Calculated properties

half-Heusler GdPdBi | GGA-PBEsol | G_iso 40.1 GPa | polycrystalline Young's modulus E 104 GPa | aggregate Poisson's ratio 0.299 | C11 141 GPa | C12 59.0 GPa | C13 59.0 GPa [measured: Young's modulus = 102 GPa (half-Heusler, polycrystal, PEM)]